DFT results

Compound	Space group	Method	Remark	Calculated non-polar reference's band gap [eV]
VOF (vanadium(III) oxyfluoride)	No. 40	r2SCAN+U	-	0.24
Eu2GeS4	No. 4	r²SCAN	-	0.23
BaCaMgAs2	Cmc21	r2SCAN+rVV10	-	0.25
Sr2ErCu2GaO7	Ima2	r²SCAN	4f levels left out	0.44